| compound | functional | remark | ε_s |
|---|---|---|---|
| amorphous SiSrOxNy (Si:Sr = 62:38, O:N = 63:37) | r2SCAN | a learned potential made the glass | 11.192 |